Calculated properties

Q: What does r²SCAN give for a-Co₅₅P₂₅Zr₁₅B₅ (remark: a learned potential made the glass)?
A: The harmonic lattice specific heat CV at 100 K is 0.217 J g⁻¹ K⁻¹, the harmonic lattice specific heat CV at 150 K is 0.303 J g⁻¹ K⁻¹, the harmonic lattice specific heat CV at 200 K is 0.354 J g⁻¹ K⁻¹, the harmonic lattice specific heat CV at 250 K is 0.385 J g⁻¹ K⁻¹, the harmonic lattice specific heat CV at 300 K is 0.404 J g⁻¹ K⁻¹ and the harmonic lattice specific heat CV at 400 K is 0.426 J g⁻¹ K⁻¹.

Task: estimate the r²SCAN+rVV10 result for non-crystalline Ge₂₇Se₅₀S₂₃ (remark: a learned potential made the glass).
Answer: harmonic lattice specific heat CV at 500 K 0.364 J g⁻¹ K⁻¹ and harmonic lattice specific heat CV at 600 K 0.367 J g⁻¹ K⁻¹

Task: estimate the r²SCAN+rVV10 result for non-crystalline As₃₀Ge₂₀Te₅₀ (remark: a learned potential made the glass).
Answer: harmonic lattice specific heat CV at 500 K 0.244 J g⁻¹ K⁻¹ and harmonic lattice specific heat CV at 600 K 0.245 J g⁻¹ K⁻¹

Q: What does r²SCAN+rVV10 give for non-crystalline B₄₅N₄₀H₁₅ (ρ = 2.411 g/cm³) (remark: a learned potential made the glass)?
A: The harmonic lattice specific heat CV at 500 K is 1.46 J g⁻¹ K⁻¹ and the harmonic lattice specific heat CV at 600 K is 1.64 J g⁻¹ K⁻¹.

Task: estimate the r²SCAN+rVV10 result for amorphous Hf77Ti23 oxide (remark: a learned potential made the glass).
Answer: harmonic lattice specific heat CV at 100 K 0.126 J g⁻¹ K⁻¹, harmonic lattice specific heat CV at 150 K 0.191 J g⁻¹ K⁻¹, harmonic lattice specific heat CV at 200 K 0.243 J g⁻¹ K⁻¹, harmonic lattice specific heat CV at 250 K 0.282 J g⁻¹ K⁻¹, harmonic lattice specific heat CV at 300 K 0.311 J g⁻¹ K⁻¹ and harmonic lattice specific heat CV at 400 K 0.348 J g⁻¹ K⁻¹

Task: estimate the r²SCAN+rVV10 result for non-crystalline 53.8Ta₂O₅–26.2HfO₂–20TiO₂ (mol%) (remark: a learned potential made the glass).
Answer: harmonic lattice specific heat CV at 100 K 0.132 J g⁻¹ K⁻¹, harmonic lattice specific heat CV at 150 K 0.194 J g⁻¹ K⁻¹, harmonic lattice specific heat CV at 200 K 0.242 J g⁻¹ K⁻¹, harmonic lattice specific heat CV at 250 K 0.279 J g⁻¹ K⁻¹, harmonic lattice specific heat CV at 300 K 0.307 J g⁻¹ K⁻¹ and harmonic lattice specific heat CV at 400 K 0.343 J g⁻¹ K⁻¹

Task: estimate the r²SCAN+rVV10 result for non-crystalline Si₀.₈₅Y₀.₀₉Al₀.₀₆O₁.₀₂₃N₀.₆₀₁ (remark: a learned potential made the glass).
Answer: harmonic lattice specific heat CV at 100 K 0.209 J g⁻¹ K⁻¹, harmonic lattice specific heat CV at 150 K 0.350 J g⁻¹ K⁻¹, harmonic lattice specific heat CV at 200 K 0.473 J g⁻¹ K⁻¹, harmonic lattice specific heat CV at 250 K 0.578 J g⁻¹ K⁻¹, harmonic lattice specific heat CV at 300 K 0.666 J g⁻¹ K⁻¹ and harmonic lattice specific heat CV at 400 K 0.798 J g⁻¹ K⁻¹

Task: estimate the r²SCAN+rVV10 result for non-crystalline 70.9Y₂O₃–29.1SiO₂ (mol%) (remark: a learned potential made the glass).
Answer: harmonic lattice specific heat CV at 500 K 0.554 J g⁻¹ K⁻¹ and harmonic lattice specific heat CV at 600 K 0.572 J g⁻¹ K⁻¹

Task: estimate the r²SCAN result for a-Co₆₇Hf₂₀Nb₁₃ (remark: a learned potential made the glass).
Answer: harmonic lattice specific heat CV at 500 K 0.280 J g⁻¹ K⁻¹ and harmonic lattice specific heat CV at 600 K 0.281 J g⁻¹ K⁻¹

Q: What does r²SCAN+rVV10 give for amorphous Si32Ge13Te55 (remark: a learned potential made the glass)?
A: The harmonic lattice specific heat CV at 100 K is 0.181 J g⁻¹ K⁻¹, the harmonic lattice specific heat CV at 150 K is 0.217 J g⁻¹ K⁻¹, the harmonic lattice specific heat CV at 200 K is 0.238 J g⁻¹ K⁻¹, the harmonic lattice specific heat CV at 250 K is 0.251 J g⁻¹ K⁻¹, the harmonic lattice specific heat CV at 300 K is 0.259 J g⁻¹ K⁻¹ and the harmonic lattice specific heat CV at 400 K is 0.268 J g⁻¹ K⁻¹.

Q: What does r²SCAN give for amorphous Pd81Si14Cu5 (remark: a learned potential made the glass)?
A: The harmonic lattice specific heat CV at 500 K is 0.262 J g⁻¹ K⁻¹ and the harmonic lattice specific heat CV at 600 K is 0.264 J g⁻¹ K⁻¹.

Q: What does r²SCAN+rVV10 give for non-crystalline Ge₁₃Se₅₁Te₃₆ (remark: a learned potential made the glass)?
A: The harmonic lattice specific heat CV at 100 K is 0.196 J g⁻¹ K⁻¹, the harmonic lattice specific heat CV at 150 K is 0.225 J g⁻¹ K⁻¹, the harmonic lattice specific heat CV at 200 K is 0.239 J g⁻¹ K⁻¹, the harmonic lattice specific heat CV at 250 K is 0.246 J g⁻¹ K⁻¹, the harmonic lattice specific heat CV at 300 K is 0.250 J g⁻¹ K⁻¹ and the harmonic lattice specific heat CV at 400 K is 0.255 J g⁻¹ K⁻¹.

Task: estimate the r²SCAN+rVV10 result for non-crystalline Sb₂₀As₁₃Se₅₆S₁₁ (remark: a learned potential made the glass).
Answer: harmonic lattice specific heat CV at 100 K 0.218 J g⁻¹ K⁻¹, harmonic lattice specific heat CV at 150 K 0.257 J g⁻¹ K⁻¹, harmonic lattice specific heat CV at 200 K 0.275 J g⁻¹ K⁻¹, harmonic lattice specific heat CV at 250 K 0.285 J g⁻¹ K⁻¹, harmonic lattice specific heat CV at 300 K 0.291 J g⁻¹ K⁻¹ and harmonic lattice specific heat CV at 400 K 0.297 J g⁻¹ K⁻¹

Task: estimate the r²SCAN+rVV10 result for non-crystalline Sb₁₇Ge₁₃Te₅₉Se₁₁ (remark: a learned potential made the glass).
Answer: harmonic lattice specific heat CV at 100 K 0.177 J g⁻¹ K⁻¹, harmonic lattice specific heat CV at 150 K 0.197 J g⁻¹ K⁻¹, harmonic lattice specific heat CV at 200 K 0.206 J g⁻¹ K⁻¹, harmonic lattice specific heat CV at 250 K 0.210 J g⁻¹ K⁻¹, harmonic lattice specific heat CV at 300 K 0.213 J g⁻¹ K⁻¹ and harmonic lattice specific heat CV at 400 K 0.215 J g⁻¹ K⁻¹

Task: estimate the r²SCAN+rVV10 result for non-crystalline 21.3Ga₂O₃–20.6In₂O₃–41.1SnO₂–17ZnO (mol%) (remark: a learned potential made the glass).
Answer: harmonic lattice specific heat CV at 100 K 0.176 J g⁻¹ K⁻¹, harmonic lattice specific heat CV at 150 K 0.259 J g⁻¹ K⁻¹, harmonic lattice specific heat CV at 200 K 0.323 J g⁻¹ K⁻¹, harmonic lattice specific heat CV at 250 K 0.371 J g⁻¹ K⁻¹, harmonic lattice specific heat CV at 300 K 0.406 J g⁻¹ K⁻¹ and harmonic lattice specific heat CV at 400 K 0.450 J g⁻¹ K⁻¹

Q: What does r²SCAN give for a-Co₅₅B₂₂Hf₁₈Sc₅ (remark: a learned potential made the glass)?
A: The harmonic lattice specific heat CV at 100 K is 0.173 J g⁻¹ K⁻¹, the harmonic lattice specific heat CV at 150 K is 0.234 J g⁻¹ K⁻¹, the harmonic lattice specific heat CV at 200 K is 0.271 J g⁻¹ K⁻¹, the harmonic lattice specific heat CV at 250 K is 0.295 J g⁻¹ K⁻¹, the harmonic lattice specific heat CV at 300 K is 0.310 J g⁻¹ K⁻¹ and the harmonic lattice specific heat CV at 400 K is 0.329 J g⁻¹ K⁻¹.

Task: estimate the r²SCAN+rVV10 result for non-crystalline Ag₂₀Ge₁₂Si₁₁S₅₇ (remark: a learned potential made the glass).
Answer: harmonic lattice specific heat CV at 500 K 0.461 J g⁻¹ K⁻¹ and harmonic lattice specific heat CV at 600 K 0.467 J g⁻¹ K⁻¹

Task: estimate the r²SCAN+rVV10 result for amorphous Si40Al31Hf29 oxynitride with 50% N (remark: a learned potential made the glass).
Answer: harmonic lattice specific heat CV at 500 K 0.546 J g⁻¹ K⁻¹ and harmonic lattice specific heat CV at 600 K 0.576 J g⁻¹ K⁻¹

Q: What does r²SCAN+rVV10 give for non-crystalline 72.6ZrO₂–27.4Ta₂O₅ (mol%) (remark: a learned potential made the glass)?
A: The harmonic lattice specific heat CV at 500 K is 0.430 J g⁻¹ K⁻¹ and the harmonic lattice specific heat CV at 600 K is 0.445 J g⁻¹ K⁻¹.

Task: estimate the r²SCAN result for amorphous Mn56Co31Hf13 (remark: a learned potential made the glass; some cells are partly ordered).
Answer: harmonic lattice specific heat CV at 500 K 0.338 J g⁻¹ K⁻¹ and harmonic lattice specific heat CV at 600 K 0.340 J g⁻¹ K⁻¹

Q: What does r²SCAN+rVV10 give for amorphous Nb57Ti37Ta6 oxide (remark: a learned potential made the glass)?
A: The harmonic lattice specific heat CV at 100 K is 0.201 J g⁻¹ K⁻¹, the harmonic lattice specific heat CV at 150 K is 0.312 J g⁻¹ K⁻¹, the harmonic lattice specific heat CV at 200 K is 0.398 J g⁻¹ K⁻¹, the harmonic lattice specific heat CV at 250 K is 0.464 J g⁻¹ K⁻¹, the harmonic lattice specific heat CV at 300 K is 0.512 J g⁻¹ K⁻¹ and the harmonic lattice specific heat CV at 400 K is 0.576 J g⁻¹ K⁻¹.

Task: estimate the r²SCAN+rVV10 result for non-crystalline 70.8ZrO₂–12.4Al₂O₃–9SiO₂–7.9HfO₂ (mol%) (remark: a learned potential made the glass).
Answer: harmonic lattice specific heat CV at 500 K 0.583 J g⁻¹ K⁻¹ and harmonic lattice specific heat CV at 600 K 0.606 J g⁻¹ K⁻¹

Task: estimate the r²SCAN result for a-Ta₅₃Zr₄₇ (remark: a learned potential made the glass; some cells are partly ordered).
Answer: harmonic lattice specific heat CV at 500 K 0.178 J g⁻¹ K⁻¹ and harmonic lattice specific heat CV at 600 K 0.178 J g⁻¹ K⁻¹

Q: What does r²SCAN give for a-W₆₄B₃₆ (remark: a learned potential made the glass)?
A: The harmonic lattice specific heat CV at 100 K is 0.0970 J g⁻¹ K⁻¹, the harmonic lattice specific heat CV at 150 K is 0.124 J g⁻¹ K⁻¹, the harmonic lattice specific heat CV at 200 K is 0.143 J g⁻¹ K⁻¹, the harmonic lattice specific heat CV at 250 K is 0.157 J g⁻¹ K⁻¹, the harmonic lattice specific heat CV at 300 K is 0.167 J g⁻¹ K⁻¹ and the harmonic lattice specific heat CV at 400 K is 0.181 J g⁻¹ K⁻¹.